With DFT (LDA), we obtain for Li<sub>2</sub>Pb<sub>2</sub>STeF<sub>2</sub> in #99 a cell volume V (Z = 1) of 148.2 Å³. Calculations on Ba2Ti2N3F3 in Cm with PET-MAD-S 1.6 (machine-learned potential) yield a unit cell volume of 289.3 Å³ and a number of atoms in the cell of 20. Calculations on InZr<sub>4</sub>C<sub>2</sub>S in #187 with DFT (r2SCAN) yield a unit-cell volume (Z = 1) of 135.8 Å³ and a volume per atom of 16.97 Å³. Calculations on Sc6Mg2C in Fm-3m with DFT (r2SCAN) yield a unit cell volume of 789.1 Å³ and a number of atoms in the cell of 36.